| Compound | Symmetry | Case | Theory | Remark | Defect formation energy at the valence band maximum (q = -2) [eV] |
|---|---|---|---|---|---|
| wurtzite GaN | P63mc, #186 | gallium-on-nitrogen antisite (Ga(N)), at the allowed chemical potentials that minimize its formation energy | r²SCAN with HSE06 band edges | further charges may be stable | 12.42 |